{"compound": "BaMg₄Ge₂", "space_group": "No. 136", "method": "r2SCAN", "real dielectric function ε_1(633 nm)": 3.5, "Im(ε) at 633 nm": 23}